First-principles data

Task: estimate the DFT-r2SCAN result for VPd9Ga2 (P4/mmm).
Answer: resistivity times mean free path along worst axis 27.3 ×10⁻¹⁶ Ω m²

Q: What does r²SCAN+rVV10 give for a K2Ge2Se3(001) slab (C2/m)?
A: The surface ionization energy is 3.71 eV.

Task: estimate the DFT-r2SCAN result for TaFeGe (P63mc).
Answer: net moment 0.52 μB/atom

Q: What does DFT-r2SCAN give for AgZn4In (F-43m)?
A: The reflectance (450 nm) is 84 %, the reflectance (550 nm) is 85 %, the reflectance (633 nm) is 85 % and the reflectance (650 nm) is 85 %.

Q: What does DFT-r2SCAN give for Li4Ga3Si3O12Cl (P-43n) (T/K = 300)?
A: The lattice thermal conductivity is 7.8 W/(m K), the isotopically pure lattice thermal conductivity is 7.9 W/(m K), the lattice thermal conductivity in 100 nm grains is 4.0 W/(m K), the lattice thermal diffusivity is 3.7 mm²/s, the isochoric heat capacity is 2.13 MJ/(m³ K) and the heat capacity weighted anharmonic linewidth percent of frequency is 1.8.

Q: What does r²SCAN+rVV10 give for NiAu4Cu intermetallic (P4/mmm)?
A: The volume is 15.1 Å³/atom.

Task: estimate the r²SCAN+rVV10 result for ZnSeO3 (Pnma).
Answer: bulk modulus 105 GPa

Q: What does DFT-r2SCAN give for CaRh4In6 intermetallic (I-42m)?
A: The volume is 21.5 Å³/atom.

Q: What does r²SCAN+rVV10 give for the 121Sb Mössbauer spectrum of BaZn3Sb3 (P63/m)?
A: The isomer shift against InSb (Sb) is 0.45 mm/s, the quadrupole coupling (Sb) is -4.42 mm/s, the field gradient Vzz (Sb) is 10.1 ×10²¹ V/m² and the field gradient's asymmetry (Sb) is 0.31.

Task: estimate the r²SCAN+rVV10 result for PaI2Br2 (Pbam).
Answer: electron mass (along c) 4.3 m_e

Task: estimate the DFT-r2SCAN result for ScIr2Zn (P4/mmm) (remark: metallic, and in good metals electrons carry most of the heat).
Answer: bulk over shear modulus 2.18, longitudinal sound speed 4.87 km/s, transverse sound speed 2.60 km/s, mean sound speed 2.90 km/s, Debye temperature 350 K and minimum lattice thermal conductivity 0.92 W/(m K)

Task: estimate the PBEsol+DMFT result for the (110) surface of VMn2Zn intermetallic (P4/mmm) (6.2 Å thin film).
Answer: largest lasting moment of a d shell in the paramagnet 2.431 μB and largest instantaneous moment of a d shell 2.947 μB